Calculated properties

1. ferroelectric NaNO2: CHGNet 0.3.0 (machine-learned potential) (remark: doubtful: it relaxed to a cell whose proportions differ from the given one's by over 8%) volume of the conventional unit cell (Z = 2) 112.2 Å³, volume per atom 14.03 Å³